| crystal | space group | system | method | remark | binding energy E_b of the defect pair (negative for attraction) [eV] |
|---|---|---|---|---|---|
| Pd13Pt2Au18 | C2 | far pair | r2SCAN | doubtful: it includes the strain energy of another functional's geometry | 0.043 |
| triclinic Pd2Ir19Hf14Sc14 | P1, triclinic | far pair | HSE06 | doubtful: it includes the strain energy of another functional's geometry | 0.007 |
| monoclinic Zn6Mg2S2Te5I | Cm, monoclinic | middle pair | PBEsol | doubtful: the reference from which the result counts may be unsound | -0.322 |
| triclinic Al7In4GeP12 | P1, triclinic | far pair | PBEsol | doubtful: the reference from which the result counts may be unsound | -0.154 |